Calculated properties

the Co-Ru-Ir compound CoRuIr2 (#123) was studied in DFT (r2SCAN), where its μ_0M_s equals 0.47 T and its spin polarization P at the Fermi energy equals -27 %.

Sr4ON2 (#194) was studied in DFT (r2SCAN), where its volumetric mass density equals 4.06 g/cc, its energy relative to competing phases equals 135 meV/atom, its atomization energy per atom equals 4.00 eV per atom and its N(EF) equals 0.61 per eV per atom.

Fe_Zr in amorphous Zr33.33O66.67 was studied in hybrid DFT (HSE06) (remark: this method missed its lab check; a learned potential made the glass), where its standard deviation of the site distribution of vertical levels for the 0 to -1 transition, referenced to the valence band top equals 0.27 eV, its standard deviation of the site distribution of vertical levels for the -1 to 0 transition, referenced to the valence band top equals 0.17 eV, its standard deviation of the site distribution of vertical levels for the -1 to -2 transition, referenced to the valence band top equals 0.21 eV and its standard deviation of the site distribution of vertical levels for the -2 to -1 transition, referenced to the valence band top equals 0.33 eV.

Ni20Zn3B6 (nickel zinc boride) (#225) was studied in DFT (r2SCAN), where its average atomic basin volume of nickel from Bader analysis equals 10.3 Å³, its average atomic basin volume of zinc from Bader analysis equals 10.7 Å³ and its average atomic basin volume of boron from Bader analysis equals 7.1 Å³.

Within DFT (r2SCAN), Be2Si2AsP3 (C2) is found to have a modulus of rigidity (G) of 73 GPa and a Young's modulus E of 175 GPa.

Within r²SCAN+rVV10, KCePdSe3 (potassium cerium palladium selenide) (#11) is found to have a Ce-5d N(EF) per eV per Ce atom of 0.052, a Ce-4f N(EF) per eV per Ce atom of 0.38, a Pd-4d N(EF) per eV per Pd atom of 0.52 and a Se-4p N(EF) per eV per Se atom of 0.19.

AgCu3O2 (I4132) (temperature: 600, bands: hse06, carriers: electrons, doping: 19) was studied in AMSET without the carriers' screening of phonons (r²SCAN's bands fitted to HSE06's, with spin-orbit coupling), where its thermoelectric power from AMSET for 10¹⁹ electrons/cm³ at 600 K equals -359 uV/K, its maximum n-type power factor at 600 K (AMSET) equals 7.7 μW/(cm K²), its maximum n-type power factor along the best axis at 600 K (AMSET) equals 7.7 μW/(cm K²), its n-type power factor anisotropy at 600 K (AMSET, best-axis peak over worst-axis value at the same doping) equals 1.0 and its ZT at optimal n-type doping (T = 600 K, assumed κL) equals 0.36.

Within DFT (r2SCAN), the Ca-Pd-Cu-Ga compound Ca2Pd4CuGa3 (#115) is found to have a V/N of 18.3 Å^3/atom.